Simulation summary

## tetragonal La2CoZnIn (P4/mmm)
r²SCAN results
hull distance: 147 meV per atom
atomisation energy per atom: 3.55 eV per atom
DOS at the Fermi level: 0.66 per eV per atom
γ_band: 7.75 mJ/(mol K²)
ρ: 6.71 g/cm^3

## tetragonal Co3AuAl4 (P4/mmm)
r²SCAN results
hull distance: 49 meV per atom
atomisation energy per atom: 4.45 eV per atom
DOS at the Fermi level: 0.23 per eV per atom
γ_band: 4.32 mJ/(mol K²)
ρ: 7.90 g/cm^3
energy of formation including the spin-orbit interaction: -0.468 eV per atom

## rhombohedral V2CGa (R-3m)
PBEsol+DMFT results
electronic specific-heat coefficient γ: 6.600 mJ/(mol K²)

## Zr2V3Ir (P63/mmc)
PBEsol+DMFT results
electronic specific-heat coefficient γ: 13.758 mJ/(mol K²)

## monoclinic CaPtSn2 (P21/m)
r²SCAN results
hull distance: 43 meV per atom
atomisation energy per atom: 4.30 eV per atom
DOS at the Fermi level: 0.39 per eV per atom
γ_band: 3.68 mJ/(mol K²)
ρ: 7.94 g/cm^3
energy of formation including the spin-orbit interaction: -0.718 eV per atom

## monoclinic FePdSb4 (P21/c)
PBEsol+DMFT results
electronic specific-heat coefficient γ: 10.590 mJ/(mol K²)

## tetragonal In3Ga4 (I4/mmm)
r²SCAN results
hull distance: 102 meV per atom
atomisation energy per atom: 2.55 eV per atom
DOS at the Fermi level: 0.40 per eV per atom
γ_band: 6.51 mJ/(mol K²)
ρ: 6.86 g/cm^3

## orthorhombic NbSi (Cmcm)
r²SCAN, harmonic, at constant volume results
harmonic heat capacity C_V at 298 K (r2SCAN): 42.8 J/(mol K)

## orthorhombic U4As3N4 (Amm2)
r²SCAN results
hull distance: 0.0 meV per atom
atomisation energy per atom: 5.96 eV per atom
DOS at the Fermi level: 0.51 per eV per atom
γ_band: 13.3 mJ/(mol K²)
ρ: 10.63 g/cm^3
energy of formation including the spin-orbit interaction: -1.500 eV per atom

## Cu2Au2Sb (P4/mbm)
r²SCAN results
hull distance: 134 meV per atom
atomisation energy per atom: 3.36 eV per atom
DOS at the Fermi level: 0.33 per eV per atom
γ_band: 3.85 mJ/(mol K²)
ρ: 12.73 g/cm^3
energy of formation including the spin-orbit interaction: 0.085 eV per atom

## tetragonal Zr4PtAl (I422)
r²SCAN results
hull distance: 28 meV per atom
atomisation energy per atom: 5.93 eV per atom
DOS at the Fermi level: 0.91 per eV per atom
γ_band: 12.90 mJ/(mol K²)
ρ: 7.93 g/cm^3
energy of formation including the spin-orbit interaction: -0.593 eV per atom

## monoclinic Zr2VS4Te2 (Cm), +3% [010]/[001] shear strain
PBEsol+DMFT results
electronic specific-heat coefficient γ: 39.258 mJ/(mol K²)

## cubic Y2AgAu (Fm-3m)
PET-OMAD-S (machine-learned potential) results
mean coefficient of linear thermal expansion at T = 300 K: 15.61 ppm/°C
mode-averaged Grüneisen parameter at T = 300 K: 2.067
heat capacity at constant pressure (300 K): 100.64 J/(mol K)
entropy at 298.15 K: 191.96 J/(mol K)

## orthorhombic BaInSn (Imm2)
r²SCAN results
hull distance: 31 meV per atom
atomisation energy per atom: 3.24 eV per atom
DOS at the Fermi level: 0.13 per eV per atom
γ_band: 0.87 mJ/(mol K²)
ρ: 5.90 g/cm^3
energy of formation including the spin-orbit interaction: -0.675 eV per atom

## tetragonal MnCu4Zn15 (P4/mmm)
r²SCAN results
hull distance: 33 meV per atom
atomisation energy per atom: 2.10 eV per atom
DOS at the Fermi level: 0.23 per eV per atom
γ_band: 11.0 mJ/(mol K²)
ρ: 8.08 g/cm^3

## ScTi (Amm2)
r²SCAN results
hull distance: 80 meV per atom
atomisation energy per atom: 4.28 eV per atom
DOS at the Fermi level: 1.06 per eV per atom
γ_band: 4.98 mJ/(mol K²)
ρ: 3.68 g/cm^3

## Ba6Ge5N2 (Pmmn)
r²SCAN results
hull distance: 0.0 meV per atom
atomisation energy per atom: 3.91 eV per atom
DOS at the Fermi level: 0.19 per eV per atom
γ_band: 5.9 mJ/(mol K²)
ρ: 5.27 g/cm^3

## orthorhombic La2Zn3Ge (Fmmm)
r²SCAN results
hull distance: 25 meV per atom
atomisation energy per atom: 3.27 eV per atom
DOS at the Fermi level: 0.56 per eV per atom
γ_band: 7.92 mJ/(mol K²)
ρ: 6.56 g/cm^3

## tetragonal RuTi2 (I4/mmm)
r²SCAN results
lowest optical phonon frequency at Γ (imaginary shown as negative): 209.6 cm-1
mean coefficient of linear thermal expansion at T = 300 K: 7.879 ppm/°C
in-plane (⊥ c) coefficient of linear thermal expansion at 300 K: 7.585 ppm/°C
α_c at 300 K: 8.467 ppm/°C
mode-averaged Grüneisen parameter at T = 300 K: 1.606
heat capacity at constant pressure (300 K): 71.34 J/(mol K)

## rhodium metal (Rh)
GGA-PBEsol results
mean coefficient of linear thermal expansion at T = 300 K: 7.692 ppm/°C
mode-averaged Grüneisen parameter at T = 300 K: 2.293
heat capacity at constant pressure (300 K): 24.68 J/(mol K)
entropy at 298.15 K: 30.68 J/(mol K)
experiment: linear thermal expansion coefficient = 8.3 10⁻⁶/K (mean coefficient), Grüneisen parameter = 2.32 (298 K, thermal expansion), heat capacity = 5.98 cal/(mol K) (fcc, 298 K), standard entropy = 32 J/(mol K) (298 K)

## tetragonal BaAg2Ge2 (I4/mmm)
r²SCAN results
S_vib(50 K): 38.0 J/(mol K)
S_vib(100 K): 96.5 J/(mol K)
S_vib(200 K): 174.0 J/(mol K)
S_vib(298 K): 222.0 J/(mol K)
S_vib(600 K): 308.0 J/(mol K)
S_vib(1000 K): 371.5 J/(mol K)

## tetragonal Ca2Au5Ge2 (P4/mmm)
r²SCAN results
hull distance: 79 meV per atom
atomisation energy per atom: 3.71 eV per atom
DOS at the Fermi level: 0.25 per eV per atom
γ_band: 5.31 mJ/(mol K²)
ρ: 11 g/cm^3
energy of formation including the spin-orbit interaction: -0.491 eV per atom

## monoclinic Mg8Pt2In (C2/m)
r²SCAN results
hull distance: 53 meV per atom
atomisation energy per atom: 2.93 eV per atom
DOS at the Fermi level: 0.32 per eV per atom
γ_band: 8.4 mJ/(mol K²)
ρ: 4.97 g/cm^3
energy of formation including the spin-orbit interaction: -0.420 eV per atom

## tetragonal TaCrIr2 (I4/mmm)
r²SCAN results
hull distance: 40 meV per atom
atomisation energy per atom: 6.93 eV per atom
DOS at the Fermi level: 0.68 per eV per atom
γ_band: 6.44 mJ/(mol K²)
ρ: 17.16 g/cm^3
energy of formation including the spin-orbit interaction: -0.509 eV per atom